## BaCaZn₂Si₂ [P3̄m1, #164]
r2SCAN meta-GGA results
field gradient Vzz (Si): -0.75 ×10²¹ V/m²
field gradient's asymmetry (Si): 0.00

## KSeO₃F [P3̄m1, #164]
r2SCAN meta-GGA results
field gradient Vzz (F): 21.3 ×10²¹ V/m²
field gradient's asymmetry (F): 0.00

## CaHfIrO₆ [P3̄1c, #163]
r2SCAN meta-GGA results
field gradient Vzz (Ca): -0.52 ×10²¹ V/m²
field gradient's asymmetry (Ca): 0.17
quadrupole coupling size (Ca): 0.518 MHz
highest NQR line (Ca): 0.111 MHz
field gradient's asymmetry (Hf): 0.04

## YSc2HfAs4 [P2/m]
r2SCAN meta-GGA results
field gradient Vzz (Y): 0.59 ×10²¹ V/m²
field gradient's asymmetry (Y): 0.01
field gradient Vzz (Hf): -2.64 ×10²¹ V/m²
field gradient's asymmetry (Hf): 0.89
quadrupole coupling size (Hf): 215 MHz
highest NQR line (Hf): 42.2 MHz

## MoO₃ [Cmcm, #63]
r²SCAN+rVV10 results
field gradient Vzz (Mo): -9.94 ×10²¹ V/m²
field gradient's asymmetry (Mo): 0.93
quadrupole coupling size (Mo): 5.29 MHz
highest NQR line (Mo): 1.42 MHz

## YbCo2Ge2 [I4/mmm]
r2SCAN meta-GGA results
field gradient Vzz (Co): -2.74 ×10²¹ V/m²
field gradient's asymmetry (Co): 0.00
quadrupole coupling size (Co): 27.8 MHz
highest NQR line (Co): 5.97 MHz
field gradient Vzz (Ge): 7.26 ×10²¹ V/m²
field gradient's asymmetry (Ge): 0.00

## FeAl [Imma]
r2SCAN meta-GGA results
field gradient Vzz (Fe): 3.03 ×10²¹ V/m²
field gradient's asymmetry (Fe): 0.75
field gradient Vzz (Al): -1.26 ×10²¹ V/m²
field gradient's asymmetry (Al): 0.49
quadrupole coupling size (Al): 4.47 MHz
highest NQR line (Al): 1.28 MHz

## Li₂ThCl₈ [C2/m, #12]
r²SCAN+rVV10 results
field gradient Vzz (Li): 0.127 ×10²¹ V/m²
field gradient's asymmetry (Li): 0.39
quadrupole coupling size (Li): 0.123 MHz
highest NQR line (Li): 0.063 MHz
field gradient Vzz (Th): -22.1 ×10²¹ V/m²
field gradient's asymmetry (Th): 0.19

## Ca₂CdOsO₆ [R3, #146]
r2SCAN meta-GGA results
field gradient Vzz (Cd): 4.28 ×10²¹ V/m²
field gradient's asymmetry (Cd): 0.00

## TlCuZrF₇ [Cmcm, #63]
r²SCAN+U results
field gradient Vzz (Zr): -7.37 ×10²¹ V/m²
field gradient's asymmetry (Zr): 0.53
quadrupole coupling size (Zr): 31.4 MHz
highest NQR line (Zr): 8.97 MHz

## TlCaHfF₇ [Cmcm, #63]
r2SCAN meta-GGA results
field gradient Vzz (Tl): -6.63 ×10²¹ V/m²
field gradient's asymmetry (Tl): 0.62
field gradient Vzz (Ca): -1.44 ×10²¹ V/m²
field gradient's asymmetry (Ca): 0.82
quadrupole coupling size (Ca): 1.42 MHz
highest NQR line (Ca): 0.283 MHz

## BaCu9Ge4 [I4/mcm]
r2SCAN meta-GGA results
field gradient Vzz (Ba): -2.12 ×10²¹ V/m²
field gradient's asymmetry (Ba): 0.00
quadrupole coupling size (Ba): 12.1 MHz
highest NQR line (Ba): 6.05 MHz
field gradient Vzz (Ge): 6.35 ×10²¹ V/m²
field gradient's asymmetry (Ge): 0.44

## Y₂RuAg₂ [I4/mmm, #139]
r2SCAN meta-GGA results
field gradient Vzz (Y): 2.14 ×10²¹ V/m²
field gradient's asymmetry (Y): 0.00
field gradient Vzz (Ru): 1.57 ×10²¹ V/m²
field gradient's asymmetry (Ru): 0.00
quadrupole coupling size (Ru): 17.5 MHz
highest NQR line (Ru): 5.25 MHz

## AuInBi [C2/m, #12]
r²SCAN+rVV10 results
field gradient Vzz (In): 3.86 ×10²¹ V/m²
field gradient's asymmetry (In): 0.02
quadrupole coupling size (In): 72.1 MHz
highest NQR line (In): 12.0 MHz
field gradient Vzz (Bi): 6.94 ×10²¹ V/m²
field gradient's asymmetry (Bi): 0.15

## Ca5Au2Zn [I4/mcm]
r2SCAN meta-GGA results
field gradient Vzz (Zn): -0.30 ×10²¹ V/m²
field gradient's asymmetry (Zn): 0.00
quadrupole coupling size (Zn): 0.883 MHz
highest NQR line (Zn): 0.265 MHz

## ordered Cd₀.₅Zn₀.₅S [P4̄m2, #115]
r2SCAN meta-GGA results
field gradient Vzz (Cd): -3.92 ×10²¹ V/m²
field gradient's asymmetry (Cd): 0.00
field gradient Vzz (Zn): 1.47 ×10²¹ V/m²
field gradient's asymmetry (Zn): 0.00
quadrupole coupling size (Zn): 4.35 MHz
highest NQR line (Zn): 1.30 MHz

## SrGa4Se7 [Pmn21]
r²SCAN+rVV10 results
field gradient Vzz (Sr): -2.88 ×10²¹ V/m²
field gradient's asymmetry (Sr): 0.04
quadrupole coupling size (Sr): 21.2 MHz
highest NQR line (Sr): 3.54 MHz

## Ba₂In₃Bi₅ [Ibam, #72]
r²SCAN+rVV10 results
field gradient Vzz (Ba): -5.34 ×10²¹ V/m²
field gradient's asymmetry (Ba): 0.09
quadrupole coupling size (Ba): 30.5 MHz
highest NQR line (Ba): 15.3 MHz

## YTiCo₂ [P4/mmm, #123]
r2SCAN meta-GGA results
field gradient Vzz (Co): -1.97 ×10²¹ V/m²
field gradient's asymmetry (Co): 0.00
quadrupole coupling size (Co): 20.0 MHz
highest NQR line (Co): 4.29 MHz

## Rb₆Au₅Cl [C2/m, #12]
r2SCAN meta-GGA results
field gradient Vzz (Cl): 0.08 ×10²¹ V/m²
field gradient's asymmetry (Cl): 0.15
quadrupole coupling size (Cl): 0.158 MHz
highest NQR line (Cl): 0.079 MHz

## YNi₃CuAl [P2/m, #10]
r2SCAN meta-GGA results
field gradient Vzz (Al): 3.00 ×10²¹ V/m²
field gradient's asymmetry (Al): 0.25
quadrupole coupling size (Al): 10.6 MHz
highest NQR line (Al): 3.15 MHz

## PuIF [P4/nmm, #129]
r²SCAN+rVV10 results
field gradient Vzz (I): -3.78 ×10²¹ V/m²
field gradient's asymmetry (I): 0.00
quadrupole coupling size (I): 62.9 MHz
highest NQR line (I): 18.9 MHz
field gradient Vzz (F): -0.89 ×10²¹ V/m²
field gradient's asymmetry (F): 0.00

## C₁₀H₁₂AgN₃O₆ [P1̄, #2]
r²SCAN+rVV10 results
field gradient Vzz (Ag): -22.5 ×10²¹ V/m²
field gradient's asymmetry (Ag): 0.29

## YbBi2O4Br [P4/mmm]
r2SCAN meta-GGA results
field gradient Vzz (Bi): -24.9 ×10²¹ V/m²
field gradient's asymmetry (Bi): 0.00
quadrupole coupling size (Bi): 254 MHz
highest NQR line (Bi): 42.3 MHz
field gradient Vzz (O): 5.78 ×10²¹ V/m²
field gradient's asymmetry (O): 0.88

## Ta₂Fe₃Pt [P6₃/mmc, #194]
r2SCAN meta-GGA results
field gradient Vzz (Ta): 3.55 ×10²¹ V/m²
quadrupole coupling size (Ta): 272 MHz
highest NQR line (Ta): 58.3 MHz
field gradient Vzz (Fe): -2.82 ×10²¹ V/m²
field gradient's asymmetry (Fe): 0.54

## V₃Cr₂Fe [P4/mmm, #123]
r2SCAN meta-GGA results
field gradient Vzz (Cr): 1.12 ×10²¹ V/m²
field gradient's asymmetry (Cr): 0.00
quadrupole coupling size (Cr): 4.08 MHz
highest NQR line (Cr): 2.04 MHz
field gradient Vzz (Fe): -2.77 ×10²¹ V/m²
field gradient's asymmetry (Fe): 0.00

## Y4Ni2Zn5 [P2/m]
r2SCAN meta-GGA results
field gradient Vzz (Ni): 6.69 ×10²¹ V/m²
field gradient's asymmetry (Ni): 0.20
quadrupole coupling size (Ni): 26.2 MHz
highest NQR line (Ni): 13.2 MHz

## Cu₆Zn₃As₄S₁₂ [R3, #146]
r2SCAN meta-GGA results
field gradient Vzz (Zn): -1.36 ×10²¹ V/m²
field gradient's asymmetry (Zn): 0.18
quadrupole coupling size (Zn): 4.00 MHz
highest NQR line (Zn): 1.19 MHz

## C₁₂H₁₉Cl₂N₃OPd [P1̄, #2]
r²SCAN+rVV10 results
field gradient Vzz (O): -16.7 ×10²¹ V/m²
field gradient's asymmetry (O): 0.96
quadrupole coupling size (O): 10.3 MHz
highest NQR line (O): 2.75 MHz

## Cs2SnAs2Te6 [P-3]
r²SCAN+rVV10 results
field gradient Vzz (As): -14.7 ×10²¹ V/m²
field gradient's asymmetry (As): 0.00
quadrupole coupling size (As): 111 MHz
highest NQR line (As): 55.3 MHz
field gradient Vzz (Te): 57.5 ×10²¹ V/m²
field gradient's asymmetry (Te): 0.90

## Y₂ScRh₃ [Cmmm, #65]
r2SCAN meta-GGA results
field gradient Vzz (Y): 1.12 ×10²¹ V/m²
field gradient's asymmetry (Y): 0.59
field gradient Vzz (Sc): 0.80 ×10²¹ V/m²
field gradient's asymmetry (Sc): 0.64
quadrupole coupling size (Sc): 4.26 MHz
highest NQR line (Sc): 0.874 MHz

## Mn2RhO6 [P-31m]
r²SCAN+U+rVV10 results
field gradient Vzz (O): -2.84 ×10²¹ V/m²
field gradient's asymmetry (O): 0.93
quadrupole coupling size (O): 1.76 MHz
highest NQR line (O): 0.470 MHz